Calculated properties

formula	symmetry	system	theory	remark	result
Au0.746Al0.254	No. 225	random mixed crystal	r2SCAN meta-GGA	The cell didn't keep the structure that is given, since its atoms lie 0.47 Å (rms) from their sites, so its values are those of a distorted form	mixing energy -196.9 meV/atom; interaction parameter -1.039 eV per shared site; density 14.73 g/cm³; volume above Vegard's law 1.5 %
Sc1.25Mn3.75Ge3	P63/mcm	random alloy	r2SCAN meta-GGA	-	mixing energy 39.8 meV/atom; interaction parameter 0.339 eV per shared site; net spin moment 1.60 μB/atom; density 6.17 g/cm³; volume above Vegard's law 4.9 %
V1.75Fe0.25O3	No. 15	random mixed crystal	r²SCAN+U	-	mixing energy 6.0 meV/atom; interaction parameter 0.138 eV per shared site; density 4.94 g/cm³; volume above Vegard's law 0.1 %
Ti0.75Lu0.25B2	P6/mmm	random alloy	r2SCAN meta-GGA	-	mixing energy 42.2 meV/atom; interaction parameter 0.675 eV per shared site; density 6.14 g/cm³; volume above Vegard's law 0.1 %
ZrO1.938Te0.062	No. 14	random mixed crystal	r2SCAN meta-GGA	The cell didn't keep the structure that is given, since its atoms moved up to 0.9 Å from their sites, so its values are those of a distorted form	mixing energy 105.7 meV/atom; interaction parameter 5.236 eV per shared site; density 5.79 g/cm³; volume above Vegard's law 2.0 %